Calculations on Mg replacing Al in AlGa7O12 (space group P-1, triclinic) with DD-RSH-CAM (remark: further charges may be stable) yield a transition level above valence band (0/-1) of 1.96 eV and a transition level below conduction band (0/-1) of 3.99 eV.
Calculations on the 119Sn Mössbauer effect in Sn2Co2NbTa (space group Pm, monoclinic) with r2SCAN yield a mean isomer shift against CaSnO3 or SnO2 of 1.41 mm/s.
With r2SCAN, we obtain for PuF3 (space group P63/mmc, hexagonal) a calculated band gap of 1.06 eV.
Calculations on C-type Sc2O3 with r2SCAN yield an electron Frohlich coupling of 2.31, an electron polaron binding of 205 meV, an electron polaron mass of 1.8 m_e, a hole Frohlich coupling of 4.02, a hole polaron binding of 365 meV and a hole polaron mass of 10 m_e.
Calculations on KMoO6I (space group P21/c, monoclinic) with r2SCAN yield an electron mass (along b) of 1.6 m_e.
Calculations on Na5SnP3 (space group P21/c) with r2SCAN yield an electron mass (at 3° from the normal to the ab plane) of 0.68 m_e, an electron mass (along b) of 0.73 m_e and an electron mass (at 3° from a) of 1.5 m_e.
Calculations on Ba2PCl (space group R-3m, rhombohedral) with DD-r2SCANH with spin-orbit coupling yield a calculated band gap of 2.43 eV.
With rSCAN, we obtain for Pt2S2SeTe (space group P21/m, monoclinic) (remark: doubtful: it includes the strain energy of another functional's geometry) a formation energy of -0.40 eV per atom.
With HSE06, we obtain for CsTaWO6 (space group P4122) a calculated least direct gap of 4.46 eV.
With r2SCAN, we obtain for La3Au2Ga4 (space group C2/m) a unscreened plasma energy of free electrons of 2.45 eV, a least unscreened plasma energy over polarisations of 2.15 eV, a lowest plasmon of 12.62 eV, a plasmonic quality −ε1/ε2 at 633 nm of 0.13, a sunlight absorbed by an opaque piece of 44 % and a daylight through a 10 nm film of 25 %.
Calculations on Mn3IrB (space group Pm-3m) with r2SCAN yield a shear modulus of 65 GPa and a Young's modulus of 166 GPa.
With PBEsol, we obtain for Cs3TaO4 (space group I-42m) a hole mass (harmonic mean over directions) of 2.353 m_e, a shear modulus (Hill average) of 7.36 GPa, a Young's modulus (Hill average) of 20.36 GPa, an elastic constant C11 of 38.69 GPa and an elastic constant C12 of 22.94 GPa.
Calculations on the As vacancy in Ga2CuAsTe2 (space group I-4m2, tetragonal) (in the growth that favours it most) with r2SCAN+rVV10 with HSE06 band edges yield a formation energy with Fermi level at valence band top (charge +1) of 2.59 eV and a formation energy with Fermi level at valence band top (charge -3) of 4.47 eV.
With r2SCAN, we obtain for the (110) surface of CoPt2 (space group I4/mmm) (9.6 Å film) a calculated band gap of 0.00 eV.
With r2SCAN, we obtain for Ca12Ti11SnB24O72 (space group P-1, triclinic) a net magnetic moment of 0.00 μB per atom.
Calculations on Sc3CO2 (space group Immm) with isotropic Eliashberg theory in r2SCAN yield a superconducting temperature by isotropic Eliashberg theory of 0.0 K.
Calculations on ReK2I4Cl2 (space group C2/m, monoclinic) with r2SCAN+rVV10 yield a sizes of spin moments (with spin-orbit coupling, Re) of 1.76 μB.
Calculations on InAl4P2Sb3 (space group Imm2, orthorhombic) (+0.75% uniaxial strain along [001]) with HSE06 yield a calculated band gap of 1.38 eV.
Calculations on RbNbSe3 (space group Cmc21) with r2SCAN+rVV10 yield a plasma frequency of 0.47 eV, a rms Fermi velocity of 1.81 ×10⁵ m/s, a resistivity times mean free path of 440 ×10⁻¹⁶ Ω m², a lowest plasma frequency of 0.39 eV, a highest plasma frequency of 0.60 eV and a resistivity times mean free path along best axis of 288 ×10⁻¹⁶ Ω m².
Calculations on Bi4Ag2Au (space group C2/m, monoclinic) with PBEsol (remark: without LO-TO splitting) yield a highest zone-center phonon frequency of 128 cm⁻¹.
With r2SCAN, we obtain for MgZn2-type Tc2Dy an absorption of a small sphere in water (400 to 700 nm) of 11 μm²/μm³ and an absorption of a small sphere in water (700 to 1350 nm) of 3.1 μm²/μm³.
With r2SCAN+U+rVV10, we obtain for NiKCsI4 (space group P21/m, monoclinic) a largest spin moment within a sphere of 1.57 μB.
Calculations on NbPuCsO6 (space group Imma, orthorhombic) with r2SCAN yield an electron mass (along b) of 2.4 m_e and an electron mass (along a) of 7.6 m_e.
Calculations on ThPo2I2 (space group C2/m) with r2SCAN+rVV10 yield an electrons per atom (filled shells, Th 6d) of 2.5, an electrons per atom (filled shells, Th 5f) of 0.6, a band centre from the valence band top (filled shells, Th 5f) of -1.51 eV, an electrons per atom (filled shells, Po 6p) of 4.1, a band centre from the valence band top (filled shells, Po 6p) of -1.92 eV and an electrons per atom (filled shells, I 5p) of 5.2.